r2SCAN meta-GGA run on calcium gallium phosphide (Ca3Ga2P4) (C2/c) finished: density = 3.18 g/cm3, decomposition energy (negative if stable) = -3 meV atom⁻¹, atomisation energy per atom = 3.88 eV/atom [expt.: density 3.174 g/cm³ (monoclinic, single crystal, 200 K, X-ray density)]